First-principles data

DFT-HSE06 gives the Pd_Si defect in amorphous Si33.33O66.67 (remark: this method missed its lab check; a learned potential made the glass; HSE06 spreads holes too much in silica; often inside a band) a 1σ site-to-site variation in the vertical trap level above EV, charge state change 0 to +1 of 0.11 eV.
DFT-HSE06 predicts that nickel substituting for gallium in melt-quenched amorphous InGaZnO4 (remark: this method missed its lab check; a learned potential made the glass; often inside a band) has a 1σ site-to-site variation in the vertical trap level above EV, charge state change 0 to -1 of 0.28 eV.
DFT-HSE06 predicts that the Si_O defect in amorphous Y40O60 (remark: this method missed its lab check; a learned potential made the glass; often inside a band) has a 1σ site-to-site variation in the vertical trap level above EV, charge state change 0 to -1 of 0.22 eV.
DFT-HSE06 gives interstitial Zn in amorphous HfO2 (remark: this method missed its lab check; a learned potential made the glass) a 1σ site-to-site variation in the vertical trap level above EV, charge state change +1 to +2 of 0.16 eV, a 1σ site-to-site variation in the vertical trap level above EV, charge state change +1 to 0 of 0.18 eV and a 1σ site-to-site variation in the vertical trap level above EV, charge state change 0 to +1 of 0.10 eV.
DFT-HSE06 predicts that the Ag_Hf defect in amorphous Hf16.67Si16.67O66.67 (remark: this method missed its lab check; a learned potential made the glass; only 3 of 6 sites gave a value) has a 1σ site-to-site variation in the vertical trap level above EV, charge state change -1 to 0 of 0.33 eV.
DFT-HSE06 gives the In_Al defect in amorphous Zr18.18Al18.18O63.64 (remark: this method missed its lab check; a learned potential made the glass; only 3 of 6 sites gave a value) a 1σ site-to-site variation in the vertical trap level above EV, charge state change +1 to 0 of 0.26 eV and a 1σ site-to-site variation in the vertical trap level above EV, charge state change -1 to -2 of 0.26 eV.
DFT-HSE06 predicts that Al-site vanadium in amorphous La20Al20O60 (remark: this method missed its lab check; a learned potential made the glass; only 3 of 6 sites gave a value; often inside a band) has a 1σ site-to-site variation in the vertical trap level above EV, charge state change 0 to -1 of 0.13 eV.
DFT-HSE06 predicts that the Sb_In defect in amorphous In40O60 (remark: this method missed its lab check; a learned potential made the glass) has a 1σ site-to-site variation in the vertical trap level above EV, charge state change 0 to +1 of 0.26 eV.
DFT-HSE06 gives Eu on Al's site in amorphous Al3O3N (remark: this method missed its lab check in oxides; a learned potential made the glass; only 3 of 6 sites gave a value) a 1σ site-to-site variation in the vertical trap level above EV, charge state change +1 to 0 of 0.75 eV.
DFT-HSE06 predicts that the Yb_La defect in amorphous La18.18Si18.18O63.64 (remark: this method missed its lab check; a learned potential made the glass; only 2 of 6 sites gave a value) has a 1σ site-to-site variation in the vertical trap level above EV, charge state change +1 to 0 of 0.04 eV.